We ran DD-RSH-CAM on WInLaO6 (P312) and found that its calculated minimum vertical band gap is 5.237 eV.

When InFe3 (P63/mmc) (moments aligned in the same direction) is calculated with LDA (VWN), the magnetic moment per atom is 1.63 μ_B/atom.

When CdMgTe2 (Pm) (T/K = 300) is calculated with r2SCAN+rVV10, the median group velocity vg of the heat carriers in the direction of maximum thermal conductivity is 1.1 km/s and the median heat-carrier lifetime in the most thermally conductive direction is 31 ps.

When the AlB2-type ThNi2(10-11)/rhombohedral Ga2O3(01-12) interface is calculated with r2SCAN+rVV10 with HSE06 band edges (remark: this method failed a lab check: a barrier's change between two metals on one substrate), the electron injection barrier is 0.35 eV and the hole injection barrier is 4.28 eV.

When C16H20CaO12P2 (P-1) is calculated with r2SCAN+rVV10, the average vibrational frequency of the calcium atoms is 225 cm-1, the average vibrational frequency of the hydrogen atoms is 1661 cm-1, the average vibrational frequency of the carbon atoms is 871 cm-1, the average vibrational frequency of the phosphorus atoms is 603 cm-1 and the average vibrational frequency of the oxygen atoms is 475 cm-1.

We ran PBEsol on TiNb2CN2 (I4/mmm) and found that its formation energy per atom is -1.22 eV per atom.

We ran r2SCAN on cubic calcium titanate and found that its energy separation between the two highest valence bands is 0.00 eV.

We ran r2SCAN on zinc-blende magnesium selenide (F-43m) and found that its a-axis lattice thermal conductivity at room temperature (r2SCAN, phonon BTE) is 26.86 W m⁻¹ K⁻¹, its b-axis lattice thermal conductivity at room temperature from the Boltzmann transport equation with r2SCAN is 26.86 W m⁻¹ K⁻¹, its κph ∥ c (300 K, BTE, r2SCAN) is 26.86 W m⁻¹ K⁻¹, its Λ50 at room temperature (phonon BTE, r2SCAN) is 89.1 nm, its direction-averaged phonon thermal conductivity of the isotopically pure crystal at room temperature from the Boltzmann transport equation with r2SCAN is 29.81 W m⁻¹ K⁻¹ and its four-phonon (4ph) share of scattering among the phonons responsible for heat transport at room temperature from the Peierls–Boltzmann equation in r2SCAN is 16.0 %.

We ran r2SCAN on IrNpSrO6 (P-31c) and found that its ab-plane effective electron mass is 15 m_0 and its electron effective mass along c is 7.2 m_0.

When SnTlSrLi (R3m) is calculated with r2SCAN, the minimum lithium–tin bond distance d_min is 2.83 Å, the minimum lithium–thallium bond distance d_min is 2.97 Å and the minimum strontium–thallium bond distance d_min is 3.44 Å.

We ran r2SCAN+rVV10 on cubic Ba3SnO(110)/rhombohedral BaTiO3(11-20) and found that its closest atomic contact across the interface is 2.61 Å and its interface dipole Δ is -1.73 eV.

When hole transport in ErNaS2 (R-3m) is calculated with r2SCAN+SOC, the maximum S²σ/τ at room temperature is 13 ×10¹⁰ W/(m K² s), the maximum S²σ/τ at 600 K is 36 ×10¹⁰ W/(m K² s) and the maximum S²σ/τ at 900 K is 57 ×10¹⁰ W/(m K² s).

We ran HSE06 on a complex of N incorporated on the O sublattice and a native Ga interstitial in β-gallium oxide (C2/m) and found that its metastable charge-state transition level (+3/+2) referenced to the VBM is 0.34 eV, its metastable charge-state transition level (+3/+2) under the CBM is 3.84 eV, its metastable charge-state transition level (+1/0) referenced to the VBM is 3.69 eV and its metastable charge-state transition level (+1/0) under the CBM is 0.50 eV.

When LaB2O4Cl (P-1) is calculated with r2SCAN, the average second-order on-site IFC of La atoms is 159 N/m, the average second-order on-site IFC of B atoms is 649 N/m, the average second-order on-site IFC of O atoms is 404 N/m and the average second-order on-site IFC of Cl atoms is 56 N/m.

When Ga2PtCaO5 (Cmcm) is calculated with r2SCAN, the atomic volume is 14.0 Å^3/atom.

We ran r2SCAN on Sc6ZnGa5 (Cmmm) and found that its ħω_p is 3.26 eV, its √⟨v_F²⟩ is 4.29 ×10⁵ m/s, its resistivity–mean free path product (ρλ) is 22.4 ×10⁻¹⁶ Ω m², its lowest free-carrier plasma energy is 2.95 eV, its Drude plasma energy (maximum over directions) is 3.40 eV and its ρλ along the most favorable axis is 21.1 ×10⁻¹⁶ Ω m².

When TaLi3Se4 (P-43m) is calculated with PET-OMat-S (machine-learned potential), the Voigt–Reuss–Hill shear modulus is 5.20 GPa, the E_Hill is 13.16 GPa, the elastic constant C11 is 24.83 GPa, the elastic constant C12 is 1.65 GPa, the elastic constant C44 is 2.83 GPa and the Poisson's ratio (Voigt–Reuss–Hill average) is 0.266.

We ran HSE06 on IrAuTe4 (P2/m) and found that its calculated band-gap energy (incl. SOC) is 0.00 eV.

We ran r2SCAN on CoMo4Nb5 (P4/mmm) and found that its interband part of Im ε(ω) at a photon energy of 3 eV is 21 and its interband part of Im ε(ω) at a photon energy of 5 eV is 19.

When Ir4N (Pm-3m) is calculated with SevenNet-l3i5 (machine-learned potential), the formation energy per atom is 0.74 eV per atom.

When Al9ZnMg2 (P4/mmm) is calculated with r2SCAN, the λ at the reflectance dip is 720 nm and the reflectivity at the dip wavelength is 77 %.

We ran r2SCAN on Pd4La3Si2 (C2/m) and found that its shear modulus of elasticity is 22.8 GPa, its E-modulus is 62.6 GPa, its Poisson's ratio ν is 0.38, its ρ is 7.53 g cm⁻³, its bulk modulus −V(∂P/∂V) is 82.1 GPa and its universal elastic anisotropy (AU) is 1.1.

When MnY2C4 (Ibam) is calculated with r2SCAN (remark: the crystal is unstable), the energy liberated by reaction with solid Al is 0.87 eV per Al atom.

When BiMo2O7(O3) (P21/m) is calculated with r2SCAN+rVV10, the 6s-projected electron count per Bi site in the occupied bands is 1.8, the band center ε_6s − E_VBM of occupied Bi states is -8.51 eV, the 6p-projected electron count per Bi site in the occupied bands is 1.1, the band center ε_6p − E_VBM of occupied Bi states is -4.42 eV, the 4d-projected electron count per Mo site in the occupied bands is 3.4 and the band center ε_4d − E_VBM of occupied Mo states is -4.96 eV.